Computed values

[SCAN+rVV10] NaBaTiBiO6 (space group F-43m), -0.5% biaxial strain in the (001) plane (remark: doubtful): electron effective mass = 0.35 mₑ
[r²SCAN+rVV10] monoclinic Na2CdPuSe4 (space group #10): electron effective mass = 8.10 mₑ
[DFT-r2SCAN] tetragonal Sr2MgRhO6 (space group #87): absolute value of the nuclear quadrupole coupling constant of magnesium = 0.777 MHz, Mg NQR frequency ν_NQR (highest line) = 0.233 MHz, principal component of the electric field gradient at the rhodium site = 1.02 ×10²¹ V/m², (V_xx − V_yy)/V_zz at the Rh site = 0.00
[r²SCAN+U+rVV10] monoclinic NH4VO(PO4)·H2O (space group #4) (remark: without LO-TO splitting): highest-frequency Γ mode without LO–TO splitting = 3536 cm⁻¹
[DFT-PBEsol] orthorhombic Cd2HgSe2Te (space group #44), (010)-oriented surface, slab thickness = 11.1 Å: conduction band minimum below the vacuum level = 4.53 eV
[DFT-HSE06] W2TaB2 (space group P4/mbm): wavenumber of the lowest-lying optical phonon at the Brillouin zone centre (negative if imaginary) = 84.63 cm⁻¹
[DFT-r2SCAN] CaFeOSe (space group Cmc21): elastic modulus c11 = 116 GPa, elastic modulus c12 = 58.7 GPa, elastic modulus c13 = 32.6 GPa, elastic modulus c22 = 83.9 GPa, elastic modulus c23 = 32.5 GPa, elastic modulus c33 = 143 GPa
[DFT-r2SCAN] monoclinic Tl2AgF8 (space group #12): valence-band separation E_v1 − E_v2 within the VBM spin channel = 0.11 eV
[DFT-r2SCAN] tetragonal Mn2NiCuN (space group #123): plasma frequency = 3.26 eV, root-mean-square Fermi velocity = 3.68 ×10⁵ m/s, ρ_0λ product = 17.9 ×10⁻¹⁶ Ω m², lowest Drude plasma frequency = 1.35 eV, maximum plasma frequency = 3.88 eV, resistivity scaling figure of merit ρλ for the best axis = 12.8 ×10⁻¹⁶ Ω m²
[DFT-r2SCAN] tetragonal SrAu2F8 (space group #82): formation energy = -2.08 eV per atom
[r²SCAN with HSE06 band edges] Li4InAsO6 (space group C2), As on In's site (remark: further charges may be stable): full width at half maximum of the emission band at 300 K for hole capture at charge 0 = 0.76 eV
[DFT-r2SCAN] Nd2(HPO3)3·H2O (space group P21/c): n-type DOS effective mass = 8.5 mₑ, effective density of states in the conduction band at 300 K = 6.2e+20 cm⁻³, gap to the next-higher conduction band = 0.00 eV, m_h* = 25 mₑ, hole DOS mass m_dh = 16 mₑ, effective density of states for holes at T = 300 K = 1.6e+21 cm⁻³
[r²SCAN+U] NiU2O6 (space group P321): max. phonon frequency = 740 cm⁻¹, centroid of the phonon DOS = 305 cm⁻¹, T_D derived from the average phonon frequency = 585 K, maximum phonon gap = 105 cm⁻¹, zero-point energy correction = 56.7 meV atom⁻¹, constant-volume specific heat (Cv, 298 K) = 0.291 J g⁻¹ K⁻¹
[r²SCAN+rVV10] orthorhombic SrMgSb2 (space group #62): Mg NQR frequency ν_NQR (highest line) = 0.087 MHz
[r²SCAN+rVV10 shifted to the HSE06 gap] trigonal Ba2PF (space group #156): static refractive index n(0) = 2.41, ε_inf = 5.81, optical constant n at 589 nm = 3.02, Δn (long-wavelength limit) = 0.005, birefringence (λ = 589 nm) = 0.154, optical absorption edge at 1 μm⁻¹ (direct transitions only) = 1.93 eV
[DFT-r2SCAN] monoclinic La4Au2In5 (space group #10): CIE L* = 80, colour parameter a* = 0.00, color parameter b* = 9, C* (CIELAB color) = 9